Task: estimate the DFT-r2SCAN result for Ba2PtNiS6 (space group Fm-3m).
Answer: cell volume V 854.2 Å³, number of formula units Z 4 and volume per atom 21.36 Å³